Computed values

| Compound | Space group | Method | Theoretical band gap [eV] | expt. |
|---|---|---|---|---|
| Ba2HfTiO6 | Fm-3m | r²SCANh | 3.77 | BaHf0.5Ti0.5O3 (alloy, amorphous): optical gap 4.6 eV (film, direct allowed transition fit, spectroscopic ellipsometry) |